Task: estimate the r2SCAN meta-GGA result for CuGaZr (P6₃/mmc, No. 194).
Answer: conventional cell volume (Z = 2) 98.76 Å³

Q: What does HSE06 hybrid DFT give for Rh5Cu (P-3m1)?
A: The conventional cell volume (6 atoms) is 79.86 Å³.

Task: estimate the DFT (PBE) result for PtSiTi (Pnma, No. 62).
Answer: conventional cell volume (Z = 4) 179.9 Å³ and volume per atom 14.99 Å³

Task: estimate the HSE06 hybrid DFT result for O₁₆Se₃Te₃Ti₂ (R-3, No. 148).
Answer: conventional cell volume (hexagonal axes, 144 atoms) 2146 Å³

Q: What does DFT (PBEsol) give for orthorhombic LaO₃Y (Pnma, No. 62)?
A: The conventional cell volume is 298.7 Å³ and the number of atoms in the cell is 20.

Q: What does OFR2 give for NiPdSnTi (F-43m, No. 216)?
A: The conventional cell volume (Z = 4) is 242.3 Å³.

Task: estimate the DFT (PBE) result for Fe₂Si₅ (P4/mmm, No. 123).
Answer: conventional cell volume 185.1 Å³, number of atoms in the cell 14 and volume per atom 13.22 Å³

Task: estimate the vdW-DF3-opt2 result for Ba₂In₂Se₅ (Pbca, No. 61).
Answer: conventional cell volume (Z = 8) 2197 Å³

Q: What does DFT (PBEsol) give for InAl3P3Sb (Pm)?
A: The conventional cell volume (8 atoms) is 189.1 Å³.

Task: estimate the r2SCAN meta-GGA result for rhombohedral Br₃CsGe.
Answer: conventional cell volume (hexagonal axes) 550.6 Å³, number of formula units Z 3 and volume per atom 36.71 Å³

Task: estimate the r2SCAN meta-GGA result for defect zinc-blende P₄Si₃.
Answer: conventional cell volume 131.3 Å³ and number of formula units Z 1

Task: estimate the MACE-MPA-0 (machine-learned potential) result for Zr2NbMo5 (C2/m).
Answer: conventional cell volume 278.3 Å³ and number of formula units Z 2

Q: What does DFT (PBE) give for Cd3ZnN (Pm-3m)?
A: The conventional cell volume (5 atoms) is 99.62 Å³ and the volume per atom is 19.92 Å³.

Q: What does r2SCAN meta-GGA give for Na2OsO5(O2) (P21)?
A: The conventional cell volume (20 atoms) is 329.6 Å³ and the volume per atom is 16.48 Å³.

Task: estimate the r2SCAN meta-GGA result for BaBe₂Ir (P6/mmm, No. 191).
Answer: conventional cell volume (4 atoms) 82.60 Å³

Task: estimate the DFT (PBEsol) result for GaInO₂ (R-3m, No. 166).
Answer: conventional cell volume (hexagonal axes) 170.6 Å³ and number of formula units Z 3

Task: estimate the DFT (PBEsol) result for AsBiCu₂Sb₂Sn₂ (C2, No. 5).
Answer: conventional cell volume (Z = 2) 437.3 Å³

Q: What does PET-OMat-S (machine-learned potential) give for Al₂Si₂Sr (P-3m1, No. 164)?
A: The conventional cell volume (Z = 1) is 114.4 Å³.

Task: estimate the DFT (PBEsol) result for CuAlSnS4 (I-4).
Answer: conventional cell volume 295.0 Å³ and number of atoms in the cell 14

Task: estimate the r2SCAN+rVV10 result for Cl₄GaHgIn (C2/m, No. 12).
Answer: conventional cell volume 965.2 Å³ and number of formula units Z 4

Q: What does DFT-LDA give for Cl₆Na₂SnSr (R3, No. 146)?
A: The conventional cell volume (hexagonal axes, Z = 3) is 782.0 Å³.

Q: What does DFT (PBEsol) give for PtSr₂Zn (P2₁/m, No. 11)?
A: The conventional cell volume (Z = 2) is 220.8 Å³.

Q: What does DFT (PBE) give for CsF₆I (Cmcm, No. 63)?
A: The conventional cell volume is 1201 Å³ and the number of formula units Z is 4.

Q: What does DFT (PBEsol) give for FeB-type HfSi?
A: The conventional cell volume (Z = 4) is 133.4 Å³.

Task: estimate the r2SCAN meta-GGA result for Mo4ReP5 (Amm2).
Answer: conventional cell volume 286.4 Å³ and number of formula units Z 2

Q: What does r2SCAN meta-GGA give for Ba3Ge15Si8 (P42/mmc)?
A: The conventional cell volume is 1221 Å³, the number of formula units Z is 2 and the volume per atom is 23.49 Å³.

Q: What does MS2 give for B2 ScCu (Pm-3m)?
A: The conventional cell volume is 33.80 Å³ and the number of formula units Z is 1.

Q: What does GFN1-xTB (tight binding) give for Si3Ge2C (Pm)?
A: The conventional cell volume is 222.5 Å³, the number of formula units Z is 2 and the volume per atom is 18.54 Å³.

Q: What does EAM (force field) give for Fe₃Ni₂Pt₄ (Imm2, No. 44)?
A: The conventional cell volume is 224.4 Å³ and the number of formula units Z is 2.

Task: estimate the MACE-MPA-0 (machine-learned potential) result for Co₂Fe₂NiPd (P4/mmm, No. 123).
Answer: conventional cell volume 73.47 Å³ and number of formula units Z 1

Q: What does PET-MAD-S 1.6+D3(BJ) (machine-learned potential) give for BiInPt₂Ti₂ (I-42d, No. 122)?
A: The conventional cell volume is 483.2 Å³ and the number of atoms in the cell is 24.

Task: estimate the r2SCAN+rVV10 result for B₁₈Bi₄S₁₇Se (P1, No. 1).
Answer: conventional cell volume (80 atoms) 1317 Å³ and volume per atom 16.46 Å³